Simulation summary

TaFe2 (P63/mmc) by vdW-DF-cx => total spin moment 0.43 μB per formula unit
MoCr2N3 (P-62c) by BLYP (remark: another spin order may be lower) => total spin moment 1.13 μB per formula unit
TaMoB (Fmmm) by r²SCAN => total spin moment 0.00 μB per formula unit
full-Heusler GaVMn2 by optB88-vdW => total spin moment 2.0 μB per formula unit
CdMg4Se5 (R3m) by r²SCAN+rVV10 => total spin moment 0.00 μB per formula unit
Os5CeB4 (P2/m) by r²SCAN => total spin moment 0.00 μB per formula unit
TiPtAg (P2/m) by r²SCAN (remark: another spin order may be lower) => total spin moment 1.10 μB per formula unit
AlHfMg (P3) by r²SCAN => total spin moment 0.00 μB per formula unit
Re2Se3Te (P-6m2) by TASK (remark: another spin order may be lower) => total spin moment 1.88 μB per formula unit
yttrium(III) selenide (Fddd) by r²SCAN => total spin moment 0.00 μB per formula unit
Li8Cd4InSn2SbTe16 (P-4m2) by r²SCAN+rVV10 => total spin moment 0.00 μB per formula unit
barium manganese arsenide (I4/mmm) by LDA => total spin moment 0.00 μB per formula unit
RhCa2F8 (C2/m) by BEEF-vdW => total spin moment 1.00 μB per formula unit
sodium hydrosulfide (P2_13) by r²SCAN => total spin moment 0.00 μB per formula unit
ThSiI (P-3m1) by optB86b-vdW => total spin moment 0.00 μB per formula unit
Nb5Bi (C2/m) by r²SCAN => total spin moment 0.00 μB per formula unit